First-principles data

* Ni2Ge in Pnma: PET-MAD-S 1.6 (machine-learned potential) unit cell volume 138.6 Å³, number of formula units Z 4, volume per atom 11.55 Å³